{"compound": "Ca2AlSi2", "space_group": "Immm, orthorhombic", "method": "r²SCAN", "E_hull [meV atom⁻¹]": 74, "atomisation energy per atom [eV atom⁻¹]": 3.86, "density of states at the Fermi level [per eV per atom]": 0.36, "γ_band [mJ/(mol K²)]": 4.20, "density [g/cc]": 2.50}
{"compound": "CaCu2ZnAl", "space_group": "Imm2, orthorhombic", "method": "r²SCAN", "E_hull [meV atom⁻¹]": 100, "atomisation energy per atom [eV atom⁻¹]": 3.18, "density of states at the Fermi level [per eV per atom]": 0.52, "γ_band [mJ/(mol K²)]": 6.15, "density [g/cc]": 4.94}
{"compound": "Pd5CuIn2", "space_group": "Pbam, orthorhombic", "method": "r²SCAN", "E_hull [meV atom⁻¹]": 4, "atomisation energy per atom [eV atom⁻¹]": 4.12, "density of states at the Fermi level [per eV per atom]": 0.29, "γ_band [mJ/(mol K²)]": 5.52, "density [g/cc]": 10.96}
{"compound": "Ru2Ir3", "space_group": "P21/m, monoclinic", "method": "r²SCAN", "E_hull [meV atom⁻¹]": 29, "atomisation energy per atom [eV atom⁻¹]": 6.81, "density of states at the Fermi level [per eV per atom]": 0.97, "γ_band [mJ/(mol K²)]": 11.40, "density [g/cc]": 18.57, "SOC-corrected formation energy [eV atom⁻¹]": -0.023}
{"compound": "Y3Ni2Si4", "space_group": "C2/m, monoclinic", "method": "r²SCAN", "E_hull [meV atom⁻¹]": 6, "atomisation energy per atom [eV atom⁻¹]": 5.37, "density of states at the Fermi level [per eV per atom]": 0.43, "γ_band [mJ/(mol K²)]": 9.18, "density [g/cc]": 4.98}
{"compound": "Zr3FeRu2", "space_group": "P4/mmm, tetragonal", "method": "r²SCAN", "E_hull [meV atom⁻¹]": 37, "atomisation energy per atom [eV atom⁻¹]": 6.21, "density of states at the Fermi level [per eV per atom]": 0.32, "γ_band [mJ/(mol K²)]": 4.56, "density [g/cc]": 8.67}
{"compound": "Ca3Ni2As4", "space_group": "C2/m, monoclinic", "method": "r²SCAN", "E_hull [meV atom⁻¹]": 78, "atomisation energy per atom [eV atom⁻¹]": 3.90, "density of states at the Fermi level [per eV per atom]": 0.40, "γ_band [mJ/(mol K²)]": 8.37, "density [g/cc]": 4.91}
{"compound": "Mg2Zn15Ga2", "space_group": "R-3m, rhombohedral", "method": "r²SCAN", "E_hull [meV atom⁻¹]": 39, "atomisation energy per atom [eV atom⁻¹]": 1.66, "density of states at the Fermi level [per eV per atom]": 0.25, "γ_band [mJ/(mol K²)]": 11.4, "density [g/cc]": 6.58}
{"compound": "Sc3Au4Ga4", "space_group": "Immm, orthorhombic", "method": "r²SCAN", "E_hull [meV atom⁻¹]": 46, "atomisation energy per atom [eV atom⁻¹]": 4.04, "density of states at the Fermi level [per eV per atom]": 0.42, "γ_band [mJ/(mol K²)]": 10.9, "density [g/cc]": 10, "SOC-corrected formation energy [eV atom⁻¹]": -0.680}
{"compound": "Sc2Mg3Zn3", "space_group": "Pm", "method": "r²SCAN", "E_hull [meV atom⁻¹]": 70, "atomisation energy per atom [eV atom⁻¹]": 2.40, "density of states at the Fermi level [per eV per atom]": 0.46, "γ_band [mJ/(mol K²)]": 8.72, "density [g/cc]": 3.94}
{"compound": "La16Ni8O33", "space_group": "I-4", "method": "r²SCAN", "E_hull [meV atom⁻¹]": 10, "atomisation energy per atom [eV atom⁻¹]": 6.34, "density of states at the Fermi level [per eV per atom]": 0.006, "γ_band [mJ/(mol K²)]": 0.85, "density [g/cc]": 7.06}
{"compound": "Y2Ir5ZnB2", "space_group": "P4/mbm, tetragonal", "method": "r²SCAN", "E_hull [meV atom⁻¹]": 32, "atomisation energy per atom [eV atom⁻¹]": 6.50, "density of states at the Fermi level [per eV per atom]": 0.35, "γ_band [mJ/(mol K²)]": 8.2, "density [g/cc]": 14.25, "SOC-corrected formation energy [eV atom⁻¹]": -0.708}